First-principles data

crystal	space group	case	functional	remark	γ_surf [J/m²]
Ti2TaW2Mo4	C2/m	(001) surface, 6.7 Å film	r²SCAN+SOC	doubtful: it includes the strain energy of another functional's geometry	2.8
MnFeGa2(2 1 3) surface	I4/mmm, tetragonal	-	DFT (r2SCAN)	-	1.5